DFT results

Formula	Symmetry	Functional	Result
Ni3Ga7	Im-3m	r2SCAN meta-GGA	mean force-constant self-term for Ni 151 N/m; mean force-constant self-term for Ga 96 N/m
Mg5Ni3O8	R-3m	r2SCAN+U	mean force-constant self-term for Mg 188 N/m; mean force-constant self-term for Ni 206 N/m; mean force-constant self-term for O 194 N/m
calcite-type VBO3	R-3c	r2SCAN+U	mean force-constant self-term for V 315 N/m; mean force-constant self-term for B 595 N/m; mean force-constant self-term for O 343 N/m
SnP2Se6	R3	r2SCAN+rVV10	mean force-constant self-term for Sn 135 N/m; mean force-constant self-term for P 285 N/m; mean force-constant self-term for Se 120 N/m
Al8Fe4Ca	I4/mmm	r2SCAN meta-GGA	mean force-constant self-term for Ca 113 N/m; mean force-constant self-term for Fe 160 N/m; mean force-constant self-term for Al 123 N/m
P2TeO7	P-1	r2SCAN+rVV10	mean force-constant self-term for P 987 N/m; mean force-constant self-term for Te 343 N/m; mean force-constant self-term for O 352 N/m
AsP3	Pm	r2SCAN+rVV10	mean force-constant self-term for As 129 N/m; mean force-constant self-term for P 138 N/m
CsSbO2	C2/c	r2SCAN meta-GGA	mean force-constant self-term for Cs 34 N/m; mean force-constant self-term for Sb 334 N/m; mean force-constant self-term for O 165 N/m
Sr2FeO3Cl	P4/nmm	r2SCAN+U	mean force-constant self-term for Sr 113 N/m; mean force-constant self-term for Fe 278 N/m; mean force-constant self-term for O 151 N/m; mean force-constant self-term for Cl 60 N/m
U3LiO8	Amm2	r2SCAN+U	mean force-constant self-term for Li 60 N/m; mean force-constant self-term for U 415 N/m; mean force-constant self-term for O 147 N/m
VZnO3	Pnma	r2SCAN+U	mean force-constant self-term for Zn 132 N/m; mean force-constant self-term for V 315 N/m; mean force-constant self-term for O 200 N/m
MgP6N12H4	Cmce	r2SCAN meta-GGA	mean force-constant self-term for Mg 97 N/m; mean force-constant self-term for P 810 N/m; mean force-constant self-term for N 515 N/m; mean force-constant self-term for H 250 N/m
TaFeO4	P2/c	r2SCAN+U	mean force-constant self-term for Fe 224 N/m; mean force-constant self-term for Ta 501 N/m; mean force-constant self-term for O 229 N/m
TlNdTe2	R-3m	r2SCAN+rVV10	mean force-constant self-term for Tl 25 N/m; mean force-constant self-term for Nd 90 N/m; mean force-constant self-term for Te 68 N/m
Ca2VO7As	Cm	r2SCAN meta-GGA	mean force-constant self-term for Ca 131 N/m; mean force-constant self-term for V 804 N/m; mean force-constant self-term for As 787 N/m; mean force-constant self-term for O 258 N/m
Ac4O2S3F2	P-3m1	r2SCAN meta-GGA	mean force-constant self-term for Ac 164 N/m; mean force-constant self-term for O 104 N/m; mean force-constant self-term for S 82 N/m; mean force-constant self-term for F 94 N/m